Calculated properties

1. C22H18Cu4I4N4S2 (P-1): r²SCAN+rVV10 C24 1.4 GPa, C25 4.3 GPa, C26 4.4 GPa, C34 9.1 GPa, C35 3.3 GPa, C36 1.5 GPa
2. Cu₂Zn₃(SO₄)₂(OH)₆·4H₂O (#2): r2SCAN C24 1.2 GPa, C25 -3.2 GPa, C26 -1.3 GPa, C34 -4.9 GPa, C35 -2.5 GPa, C36 -0.7 GPa
3. jeppeite (K2Ti6O13) (C2/m): r2SCAN C11 148 GPa, C12 92.0 GPa, C13 82.1 GPa, C22 271 GPa, C23 90.3 GPa, C33 268 GPa
4. BaSrAg₅Al₅ (#38): r2SCAN C44 27.7 GPa, C55 46.8 GPa, C66 33.8 GPa
5. NbCoIr2 (Amm2): r2SCAN C44 158 GPa, C55 124 GPa, C66 136 GPa
6. palladium tetrafluoride (#43): r2SCAN C44 23.6 GPa, C55 19.0 GPa, C66 41.5 GPa
7. Hf₃Ni₄Sb₂As₂ (#121): r2SCAN C11 224 GPa, C12 74.0 GPa, C13 82.4 GPa, C33 211 GPa, C44 67.1 GPa, C66 72.5 GPa
8. Sc₂HfAs₂ (#127): r2SCAN C11 208 GPa, C12 61.7 GPa, C13 58.7 GPa, C33 177 GPa, C44 65.9 GPa, C66 81.6 GPa
9. LaFe₃ (#166): r2SCAN C11 122 GPa, C12 50.8 GPa, C13 64.9 GPa, C33 142 GPa, C44 37.4 GPa, C14 10.9 GPa
10. WP2O7 (P21): r²SCAN+U C46 -25.8 GPa
11. Zr₂FePdBi₂ (#122): r2SCAN C11 206 GPa, C12 84.8 GPa, C13 79.5 GPa, C33 216 GPa, C44 50.9 GPa, C66 40.5 GPa
12. Ba2PdAu (P21/m): r2SCAN C46 0.2 GPa
13. La₄PtAu₃ (#25): r2SCAN C11 95.0 GPa, C12 60.2 GPa, C13 57.1 GPa, C22 101 GPa, C23 68.8 GPa, C33 104 GPa
14. NbSe₂Br₂ (#2): r²SCAN+rVV10 C45 1.8 GPa, C46 1.9 GPa, C56 0.5 GPa
15. ordered Cd₀.₅Zn₀.₅O (#8): r2SCAN C44 26.0 GPa, C55 39.4 GPa, C66 21.8 GPa, C15 20.5 GPa, C25 1.2 GPa, C35 19.7 GPa
16. BiIn₂AlSe₆ (#15): r²SCAN+rVV10 C46 3.1 GPa
17. NiInCr₄S₈ (#216): r2SCAN C11 138 GPa, C12 64.3 GPa, C44 44.5 GPa
18. C₁₈H₄₈Si₄Sn (#146): r²SCAN+rVV10 C15 0.7 GPa
19. La₇PN₅ (#63): r2SCAN C11 173 GPa, C12 60.4 GPa, C13 66.2 GPa, C22 161 GPa, C23 73.4 GPa, C33 150 GPa
20. Gd3TaO7 (Pnma): r2SCAN C11 277 GPa, C12 118 GPa, C13 71.5 GPa, C22 277 GPa, C23 92.4 GPa, C33 163 GPa
21. gallium niobate (#13): r2SCAN C46 0.4 GPa
22. Sn₃Sb₂As (#139): r²SCAN+rVV10 C11 110 GPa, C12 60.2 GPa, C13 22.8 GPa, C33 147 GPa, C44 24.1 GPa, C66 62.9 GPa
23. Tb₈Rh₅C₁₂ (#12): r2SCAN C11 249 GPa, C12 60.9 GPa, C13 108 GPa, C22 186 GPa, C23 67.4 GPa, C33 204 GPa
24. CuNiTe₂ (#115): r²SCAN+rVV10 C11 78.6 GPa, C12 28.2 GPa, C13 26.6 GPa, C33 48.4 GPa, C44 15.6 GPa, C66 21.5 GPa